Calculated properties

compound & space group & case & method & energy of cleavage [J/m²] \\
\hline
InAlS3 & Cm, monoclinic & 2D form, 3 layers & PBE+D3(BJ) & 0.3 \\
hexagonal GaTe & P63/mmc & sheet, 1 layer & PBE+D3(BJ) & 0.3 \\